Simulation summary

HfMn2Al10 (Cmcm) was studied in r2SCAN, where its highest spin moment in any atom-centred sphere equals 2.08 μ_B and its ΔE (lowest non-altermagnetic order minus lowest altermagnetic order) equals -27 meV per magnetic atom.

Within r2SCAN+rVV10, cubic antiperovskite Ca3PN (110)/tetragonal CuAlS2 (101) is found to have a work of separation (WoS) of 1.42 J m-2, a minimum distance across the interface d_min of 1.85 Å and an interface dipole barrier of -2.27 eV.

The (111) surface of Zr5Sn5O14 (P1) was studied in r2SCAN+U+rVV10, where its E_surf equals 0.85 J m-2.

CaZn2 (P6_3/mmc) was studied in r2SCAN, where its elastic modulus c11 equals 102 GPa, its elastic modulus c12 equals 33.1 GPa, its elastic modulus c13 equals 25.9 GPa, its elastic modulus c33 equals 116 GPa and its elastic modulus c44 equals 28.3 GPa.

Within r2SCAN+rVV10, TbPdBi (F-43m) is found to have a distance between the nearest palladium and bismuth atoms of 2.88 Å and a distance between the nearest terbium and palladium atoms of 2.88 Å.

Within r2SCAN+U, KNp(SO4)2 (P-1) is found to have a depth of the other spin channel's band edge below the valence band maximum of 2.23 eV and an energy separation between the spin-up and spin-down conduction band minima of 0.83 eV.

BaSnV2O8 (P-3) (at 300 K) was studied in r2SCAN, where its ω at 50% κ_ph accumulation (100 nm grains) equals 93 cm^-1 and its ω at 90% κ_ph accumulation (100 nm grains) equals 359 cm^-1.

Within PBEsol+DMFT, NbMoW5 (Cm) is found to have a maximum dynamically screened moment of a d shell in the paramagnetic state of 0.057 μ_B, a largest instantaneous d-shell magnetic moment of 1.716 μ_B and a quasiparticle mass renormalisation of 1.024.

Within r2SCAN, YZrCu4 (P4/mmm) (remark: metallic, and in good metals electrons carry most of the heat) is found to have a B/G of 2.74, a longitudinal sound velocity v_L of 4.71 km s⁻¹, a transverse elastic wave velocity v_t of 2.33 km s⁻¹, an average acoustic velocity of 2.62 km s⁻¹, a characteristic Debye temperature Θ of 308 K and a κ_L,min of 0.81 W/m·K.

Within r2SCAN, BaZn2Si (R-3m) is found to have a resistivity–mean free path product in the basal plane of 12.87 10⁻¹⁶ Ω m² and a bulk resistivity × MFP, c direction of 15.52 10⁻¹⁶ Ω m².

Ba4RhAs (P21/c) was studied in r2SCAN, where its E_coh per atom equals 3.36 eV per atom and its ρ_calc equals 4.45 g/cm3.

Mg2V3O8 (P6_3mc) was studied in r2SCAN+U, where its hole effective mass in the ab plane equals 15 m_e and its c-axis hole effective mass equals 12 m_e.